Computed values

| Crystal | Symmetry | System | Functional | Remark | Result |
|---|---|---|---|---|---|
| trigonal Ga$_{2}$In$_{2}$NAs$_{3}$ | P3m1, no. 156 | - | SevenNet-0 (machine-learned potential) | - | formation enthalpy 0.01 eV per atom |
| R-3c Al2O3(0001) on R-3 CaSnO3(0001) | - | - | r²SCAN+rVV10 | - | interface separation energy 1.99 J/m^2; minimum distance across the interface d$_{min}$ 1.84 Å; interface dipole 1.98 eV |
| NiGeS3 | Amm2 | - | r²SCAN + SOC | - | r2SCAN band gap with spin-orbit coupling 0.64 eV |
| monoclinic Co$_{2}$Sr$_{3}$O$_{6}$ | C2/m, no. 12 | - | r²SCAN+U shifted to the HSE06 gap | - | long-wavelength refractive index 2.17; electronic part of the relative permittivity (ε$_{el}$) 4.72; refractive index at 589 nm 2.36; optical anisotropy Δn in the long-wavelength limit 0.319; birefringence Δn at 589 nm 0.507; direct absorption onset at α = 1 μm⁻¹ 2.79 eV |
| tetragonal MnLiP | P4/nmm, no. 129 | - | DFT (r2SCAN) | - | electron mass m* in the basal (ab) plane 1.7 m_e; electron effective mass m$_{e}$* along the c direction 6.2 m_e |
| Ag2AuSn2 | P-1 | - | DFT (r2SCAN) | metallic, and in good metals electrons carry most of the heat | Pugh's ratio B/G 4.18; longitudinal sound velocity 3.01 km s⁻¹; transverse sound velocity 1.28 km s⁻¹; v$_{m}$ 1.45 km s⁻¹; Debye temperature θ$_{D}$ 154 K; minimum phonon thermal conductivity 0.39 W/mK |
| rhombohedral Zn$_{16}$PtY$_{2}$ | R3m, no. 160 | - | DFT (r2SCAN) | - | 4d-projected electron count per Y site in the occupied bands 2.9; centroid of the occupied Y 4d PDOS (E$_{F}$ = 0) -2.09 eV; 5d-projected electron count per Pt site in the occupied bands 9.3; centroid of the occupied Pt 5d PDOS (E$_{F}$ = 0) -3.37 eV; 3d-projected electron count per Zn site in the occupied bands 10; centroid of the occupied Zn 3d PDOS (E$_{F}$ = 0) -7.69 eV |
| Ca2SbO2Se2 | C2/m | - | DFT (r2SCAN) | - | visible light transmission (VLT) through a 10 nm film 57 %; width of the hyperbolic frequency range 0.85 eV; average interband contribution to Im(ε) in the 800–2500 nm range 0.00 |
| tetragonal Zn$_{2}$Ag$_{4}$Mg | I4/mmm, no. 139 | - | DFT (r2SCAN) | - | average Bader charge of Mg 1.55 e; average Bader charge of Ag -0.50 e; average Bader charge of Zn 0.22 e |
| hexagonal TaN | P$\bar{6}$m2, no. 187 | diffusion of the Mg$_{Ta}$-V$_{Ta}$ complex, WC-type | DFT (r2SCAN) | - | migration energy in the (0 0 1) plane 3.29 eV; highest TS energy among impurity hops 1.26 eV; upper limit of the migration energy for three-dimensional diffusion 4.57 eV |
| tetragonal VTiC | I$\bar{4}$2d, no. 122 | - | DFT (r2SCAN) | - | average interband contribution to Im(ε) in the 800–2500 nm range 32 |
| monoclinic ZnCuBr$_{3}$ | C2/m, no. 12 | - | r²SCAN+rVV10 | - | density of states effective mass of holes 5.4 m_e; effective density of states for holes at T = 300 K 3.1e+20 per cm³; valence-band separation E$_{v1}$ − E$_{v2}$ 0.10 eV |